{"compound": "Ca4Y2Mn3Al9", "space_group": "No. 12", "method": "PBEsol+DMFT at 600 K with a fixed double counting", "magnetic ions' share of the states at the poorer edge of the gap by DMFT, taken as 0 if there is no gap or a wide band sets it [%]": 0.00, "mean lasting moment of the Mn atoms by DMFT [μB]": 3.37}
{"compound": "Na2Ti5Se8", "space_group": "Cm", "system": "double counting: fixed, bands: r2scan, kelvin: 600", "method": "r2SCAN+DMFT at 600 K with a fixed double counting", "magnetic ions' share of the states at the poorer edge of the gap by DMFT, taken as 0 if there is no gap or a wide band sets it [%]": 0.00}
{"compound": "VSe5", "space_group": "No. 63", "method": "PBEsol+DMFT at 600 K with a fixed double counting", "magnetic ions' share of the states at the poorer edge of the gap by DMFT, taken as 0 if there is no gap or a wide band sets it [%]": 0.00}
{"compound": "Co3Ga2Sn2", "space_group": "No. 71", "system": "double counting: fixed, bands: pbesol, kelvin: 300", "method": "PBEsol+DMFT at 300 K with a fixed double counting", "magnetic ions' share of the states at the poorer edge of the gap by DMFT, taken as 0 if there is no gap or a wide band sets it [%]": 0.00}
{"compound": "Co2Zn", "space_group": "No. 164", "system": "double counting: fixed, kelvin: 600", "method": "PBEsol+DMFT at 600 K with a fixed double counting", "magnetic ions' share of the states at the poorer edge of the gap by DMFT, taken as 0 if there is no gap or a wide band sets it [%]": 0.00}
{"compound": "Fe3Ni4Ga", "space_group": "I4/mmm", "method": "r2SCAN+DMFT at 600 K with a fixed double counting", "magnetic ions' share of the states at the poorer edge of the gap by DMFT, taken as 0 if there is no gap or a wide band sets it [%]": 0.00}
{"compound": "β-CoSn3", "method": "r2SCAN+DMFT at 600 K with a fixed double counting", "magnetic ions' share of the states at the poorer edge of the gap by DMFT, taken as 0 if there is no gap or a wide band sets it [%]": 0.00}
{"compound": "CoNi7", "space_group": "P-6m2", "system": "double counting: fixed, bands: r2scan, kelvin: 600", "method": "r2SCAN+DMFT at 600 K with a fixed double counting", "magnetic ions' share of the states at the poorer edge of the gap by DMFT, taken as 0 if there is no gap or a wide band sets it [%]": 0.00, "mean lasting moment of the Co atoms by DMFT [μB]": 1.10}
{"compound": "ZrMoN", "space_group": "No. 129", "method": "r2SCAN+DMFT at 600 K", "magnetic ions' share of the states at the poorer edge of the gap by DMFT, taken as 0 if there is no gap or a wide band sets it [%]": 0.00}
{"compound": "Mg4Hf3VN8", "space_group": "No. 166", "system": "double counting: fixed, bands: r2scan, kelvin: 600", "method": "r2SCAN+DMFT at 600 K with a fixed double counting", "magnetic ions' share of the states at the poorer edge of the gap by DMFT, taken as 0 if there is no gap or a wide band sets it [%]": 0.00}
{"compound": "MnIr4", "space_group": "I4/m", "system": "double counting: fixed, kelvin: 600", "method": "r2SCAN+DMFT at 600 K with a fixed double counting", "magnetic ions' share of the states at the poorer edge of the gap by DMFT, taken as 0 if there is no gap or a wide band sets it [%]": 0.00}
{"compound": "Sc3Co4Pd2In3", "space_group": "No. 139", "system": "double counting: fixed, bands: r2scan, kelvin: 600", "method": "r2SCAN+DMFT at 600 K with a fixed double counting", "magnetic ions' share of the states at the poorer edge of the gap by DMFT, taken as 0 if there is no gap or a wide band sets it [%]": 0.00}